DFT results

Within HSE06, 2H-gallium monoarsenide is found to have a unit cell volume of 91.76 Å³ and a number of atoms in the cell of 4.

Within r²SCAN, C14 TiMn2 (remark: doubtful) is found to have a volume of the conventional unit cell (12 atoms) of 154.8 Å³.

α′-Ag3In [Pm-3m] was studied in MACE-MPA-0 (machine-learned potential), where its conventional cell volume (Z = 1) equals 75.97 Å³ and its volume per atom equals 18.99 Å³.

Pd3Pt3Ga2 [Fmmm, no. 69] was studied in MACE-MPA-0 (machine-learned potential), where its volume of the unit cell equals 489.8 Å³ and its number of formula units Z equals 4.

Within r²SCAN, Cd3ZnTe3Se [Amm2] is found to have a unit cell volume (16 atoms) of 510.2 Å³ and a volume per atom of 31.89 Å³.

Within r²SCAN+rVV10, K3F7 [C2/m, no. 12] is found to have a cell volume V of 299.4 Å³, a number of formula units Z of 2 and a volume per atom of 14.97 Å³.

Within PET-OMAD-S (machine-learned potential), Ti4B3C [Pm, no. 6] is found to have a unit cell volume (8 atoms) of 79.90 Å³.

Within PET-OMat-S (machine-learned potential), MnRh [Pmma, no. 51] is found to have a volume of the unit cell of 49.23 Å³ and a number of atoms in the cell of 4.

Within r²SCAN, Ba2ScAsO6 [Fm-3m] is found to have a cell volume V (Z = 4) of 512.8 Å³ and a volume per atom of 12.82 Å³.

Pd2PtCu [P4/mmm, no. 123] was studied in r²SCAN, where its unit cell volume equals 56.72 Å³ and its number of atoms in the cell equals 4.

AuAlSiSe4 [I-4, no. 82] was studied in r²SCAN, where its cell volume V (14 atoms) equals 339.4 Å³.

Within r²SCAN, Al2InGaSe6 [P-3m1, no. 164] is found to have a cell volume V of 242.3 Å³ and a number of formula units Z of 1.

Within rVV10, K3SmGa3B12S12I [P6322] is found to have a cell volume of 1347 Å³, a number of atoms in the cell of 64 and a volume per atom of 21.05 Å³.

Cs2NaScF6 [Fm-3m, no. 225] was studied in SevenNet-l3i5+D3(BJ) (machine-learned potential), where its volume of the conventional unit cell equals 700.3 Å³, its number of atoms in the cell equals 40 and its volume per atom equals 17.51 Å³.

Within r²SCAN, AgPN2 [I-42d, no. 122] is found to have a unit cell volume of 176.5 Å³ and a number of atoms in the cell of 16.

Within r²SCAN, Hf2MoHg [Fm-3m, no. 225] is found to have a cell volume (16 atoms) of 309.9 Å³.

Within r²SCAN, CuIn3Sb2Te2 [P-4m2, no. 115] is found to have a cell volume V of 262.2 Å³ and a number of formula units Z of 1.

Within PBEsol, KAsTe2 [R3m, no. 160] is found to have a unit cell volume (hexagonal axes, Z = 3) of 376.8 Å³.

MgHfAu4 [C2/m] was studied in r²SCAN, where its cell volume V equals 215.6 Å³ and its number of atoms in the cell equals 12.

Within r²SCAN, WRh2Cu [Fmmm] is found to have a unit cell volume of 218.1 Å³ and a number of formula units Z of 4.

Within PET-OMAD-S (machine-learned potential), ZnGeAs2 (zinc germanium diarsenide) [P-4m2, no. 115] is found to have a unit cell volume (Z = 1) of 89.81 Å³.

wurtzite zinc monoselenide [P6_3mc, no. 186] was studied in PET-OMAD-S (machine-learned potential), where its unit cell volume equals 89.50 Å³ and its number of atoms in the cell equals 4.

Cr2TiNbN4 [Cm] was studied in PET-OMat-S (machine-learned potential), where its unit cell volume (16 atoms) equals 153.1 Å³.

Within r²SCAN, Y2Ni2Cu3 [C2/m, no. 12] is found to have a unit cell volume (14 atoms) of 225.2 Å³.

Within r²SCAN+rVV10, CdAlAsSe [R3m] is found to have a unit-cell volume (hexagonal axes, Z = 3) of 301.3 Å³.

Y3Ni2Ga4 [C2/m, no. 12] was studied in r²SCAN, where its unit cell volume equals 341.5 Å³, its number of atoms in the cell equals 18 and its volume per atom equals 18.97 Å³.

Ti2Pt2NiCuAl2 [P-4m2] was studied in HSE06, where its volume of the unit cell (Z = 1) equals 112.5 Å³.

Within r²SCAN, CsAg2HfF8 [C2/m, no. 12] is found to have a unit cell volume (24 atoms) of 452.2 Å³ and a volume per atom of 18.84 Å³.

Within r²SCAN, Zn15FeHf16O48 [P1, no. 1] is found to have a unit-cell volume (80 atoms) of 939.2 Å³.

Within PBEsol, Au2CuAsO4 [P1, no. 1] is found to have a unit cell volume of 115.7 Å³ and a number of formula units Z of 1.

Cd3ZnS3Se [P3m1, no. 156] was studied in Stillinger-Weber (force field), where its unit cell volume equals 193.6 Å³ and its number of formula units Z equals 1.

Within r²SCAN, rocksalt strontium monoxide [Fm-3m, no. 225] is found to have a unit cell volume of 137.4 Å³ and a number of formula units Z of 4.